{"compound": "I6 Li2 Tc1", "space_group": "R-3, no. 148", "method": "r2SCAN+rVV10", "technetium 4d occupation number per atom": 5.7, "VBM-referenced center of mass of the occupied Tc 4d partial DOS [eV]": -2.84, "iodine 5p occupation number per atom": 5.3, "VBM-referenced center of mass of the occupied I 5p partial DOS [eV]": -1.79}